Simulation summary

With HSE06, we obtain for sulfur at the antimony position (S(Sb)) in monoclinic Al6P5Sb (space group C2, monoclinic) (substituted fraction x = 1/4) a calculated largest energy gap near the Fermi level of 1.579 eV and a calculated highest occupied to lowest unoccupied eigenvalue gap of 0.000 eV.
With r2SCAN+rVV10, we obtain for trigonal Bi4InSe7 (space group P-3m1, trigonal) a volumetric mass density of 7.32 g/cm3, an energy relative to competing phases of 39 meV per atom, a cohesive energy of 3.07 eV/atom and a DOS(E_F) of 0.63 per eV per atom.
With PBEsol, we obtain for triclinic SrCaPdNiAs4 (space group P1, triclinic) (-0.5% uniaxial strain parallel to [100]) a calculated band gap of 0.0 eV.
With r2SCAN, we obtain for hexagonal Sc4AuC3 (space group P6_3/mmc, hexagonal) a real dielectric function ε_1(633 nm) of -2.1 and an imaginary part of the dielectric function at 633 nm of 30.
With r2SCAN+rVV10 with HSE06 band edges, we obtain for the tetragonal MgF2(100)/cubic CdTe(100) heterointerface, coincidence cell 2 a valence band offset ΔE_v (positive if lower in CdTe) of -5.98 eV and a conduction band offset ΔE_c (positive if lower in CdTe) of 2.36 eV.
Calculations on the (101) surface of chalcopyrite MgSnAs2 (space group I-42d) (ending in As over Mg, As and Sn and, on the other side, ending in Mg over As and Sn) with r2SCAN+rVV10 yield a mean specific surface energy of 0.97 J/m^2 and an average of the principal surface stresses (mean of both faces, tension positive) of 1.7 N/m.
With HLE17, we obtain for ScNiAs (space group F-43m) (-1.5% biaxial strain in the (001) plane, other dimensions held) a calculated lowest direct band-gap energy E_dir of 1.110 eV.
With r2SCAN, we obtain for tetragonal HfZrAuIn (space group P4mm, tetragonal) an absorption cross section per unit volume of a small sphere in water from 400 to 700 nm of 18 μm²/μm³ and an absorption cross section per unit volume of a small sphere in water from 700 to 1350 nm of 5.8 μm²/μm³.
Calculations on a-Ge21Si9S70 with r2SCAN+D3 (remark: a learned potential made the glass) yield a ΔE_f of -0.350 eV/atom.
With r2SCAN+U, we obtain for HfTi3O5 (space group C2/m) an atomic volume of 12 Å³ per atom.
With r2SCAN, we obtain for hexagonal HfTa2AlC2 (space group P6_3/mmc, hexagonal) a shear modulus G of 155 GPa and a modulus of elasticity in tension of 375 GPa.
Calculations on orthorhombic HfPt2Zn2 (space group Fddd, orthorhombic) with r2SCAN yield a mean net atomic charge of Hf from Bader analysis of 1.88 e, a mean net atomic charge of Pt from Bader analysis of -1.26 e and a mean net atomic charge of Zn from Bader analysis of 0.32 e.
Calculations on monoclinic SiP (silicon phosphide) (space group C2/m, monoclinic) with HSE06+D3(BJ) yield a lowest zone-center optical phonon frequency (negative if imaginary) of 101.0 cm^-1.
Calculations on the tetragonal Mg2Au(312) surface (space group I4/mcm, tetragonal) with r2SCAN yield a WF of 3.9 eV.
With r2SCAN, we obtain for Ag6Zn5In (space group Cmmm) a spectral width of the hyperbolic regime of 0.00 eV and a mean imaginary part of the interband dielectric function from 800 to 2500 nm of 16.
With r2SCAN, we obtain for orthorhombic W2FeB2 (space group Immm, orthorhombic) a bulk modulus B_0 of 318 GPa.